Computed values

r²SCAN+U run on LuBi3O6 in P2_1/m, No. 11 finished: volume of the unit cell = 335.2 Å³, number of atoms in the cell = 20
SevenNet-l3i5+D3(BJ) (machine-learned potential) run on LuScO2Br2 in P4mm, No. 99 finished: unit cell volume (6 atoms) = 112.3 Å³
CHGNet 0.3.0 (machine-learned potential) run on ThCr2Si2-type BaCo2As2 in I4/mmm finished: unit cell volume = 199.2 Å³, number of formula units Z = 2
r2SCAN run on TiHf2NbO8 in Cmm2 finished: unit cell volume = 284.4 Å³, number of atoms in the cell = 24
r2SCAN run on TcOs2Sb6 in Pnnm, No. 58 finished: cell volume = 394.4 Å³, number of atoms in the cell = 18
r2SCAN run on LuAg2O4 in I41/a finished: unit cell volume = 342.5 Å³, number of formula units Z = 4
r2SCAN run on MnThN2 in P4/mmm finished: unit cell volume (4 atoms) = 52.20 Å³
MS2 run on C15 ScNi2 finished: cell volume V (24 atoms) = 319.0 Å³
rev-vdW-DF2 run on ε-InSe in P-6m2, No. 187 finished: unit cell volume = 239.0 Å³, number of atoms in the cell = 8
MACE-MPA-0 (machine-learned potential) run on TaWCrAsP2 in Cm, No. 8 finished: unit cell volume (24 atoms) = 354.8 Å³, volume per atom = 14.78 Å³
MACE-MPA-0 (machine-learned potential) run on Mg5O2Te3 in I-4m2 finished: volume of the unit cell = 457.8 Å³, number of atoms in the cell = 20
r2SCAN run on Nb3VN4 in P6_3/mmc, No. 194 finished: cell volume V (16 atoms) = 166.2 Å³
r²SCAN+SOC run on MgPt2Al in I4/mmm, No. 139 finished: volume of the conventional unit cell (Z = 2) = 117.7 Å³
r2SCAN run on BaPd3Ge in I4mm finished: cell volume V (10 atoms) = 206.7 Å³, volume per atom = 20.67 Å³
r2SCAN run on Ca6HfS8 in Fm-3m, No. 225 finished: conventional cell volume = 1446 Å³, number of atoms in the cell = 60
PBEsol+D3 run on Cd3Te2Cl2 in I2_13, No. 199 finished: conventional cell volume (Z = 4) = 703.3 Å³
rVV10 run on C10H6S2 in P-1, No. 2 finished: volume of the conventional unit cell = 399.5 Å³, number of formula units Z = 2
rVV10 run on Al2Ti4O11 in P-1, No. 2 finished: cell volume = 237.0 Å³, number of atoms in the cell = 17, volume per atom = 13.94 Å³
HSE06 run on SrLiSi in P6_3/mmc, No. 194 finished: cell volume V (Z = 2) = 148.2 Å³
r2SCAN run on Cu2Sc2SO3 in Cm, No. 8 finished: unit cell volume = 216.9 Å³, number of atoms in the cell = 16
SevenNet-l3i5 (machine-learned potential) run on Ta2Nb3P5 in C2/m, No. 12 finished: unit-cell volume = 326.3 Å³, number of formula units Z = 2, volume per atom = 16.31 Å³
optB86b-vdW run on LiCu2 in P-3m1, No. 164 finished: unit cell volume (Z = 1) = 36.33 Å³, volume per atom = 12.11 Å³
r²SCAN-L run on ScPt6Ag in P4/mmm, No. 123 finished: cell volume V (Z = 1) = 128.8 Å³
PBEsol run on Li2RaGeSe4 in I-42m, No. 121 finished: cell volume V (16 atoms) = 415.5 Å³